Calculated properties

compound	space group	system	functional	remark	result
B4 Bi1 Cr3 O12	R32, no. 155	-	r2SCAN+U	-	mean Bader charge (Bi) 2.08 e; mean Bader charge (Cr) 1.96 e; mean Bader charge (B) 2.42 e; mean Bader charge (O) -1.47 e
Ag2 Mg1 S4 Sn1	I-4, no. 82	Sn-on-Mg antisite defect (Sn_Mg)	DD-RSH-CAM	further charges may be stable	transition level above valence band (+2/+1) 1.46 eV; transition level below conduction band (+2/+1) 1.08 eV; transition level above valence band (+1/0) 1.63 eV; transition level below conduction band (+1/0) 0.91 eV